Simulation summary

r²SCAN+rVV10 run on SrCdSn [P63mc, #186] finished: crystal density = 6.16 g cm⁻³, energy relative to competing phases = -49 meV per atom, E_coh = 2.89 eV/atom, Fermi-level density of states = 0.06 per eV per atom
r²SCAN run on RuRh3 [P4/mmm, #123] finished: imaginary part of the interband dielectric function at 3 eV = 18, imaginary part of the interband dielectric function at 5 eV = 3.8
r²SCAN+rVV10 run on BaZrSb2 [R-3m, #166] finished: shear elastic modulus = 29.4 GPa, tensile modulus = 74.7 GPa, Poisson's ratio σ = 0.27, crystal density = 6.09 g cm⁻³, bulk modulus = 54.3 GPa, universal anisotropy index A^U = 2.5
r²SCAN run on wurtzite zinc monoselenide, hole trapped by its own lattice distortion (remark: no self-trapped carrier was found) finished: energy gain upon self-trapping = 0.00 eV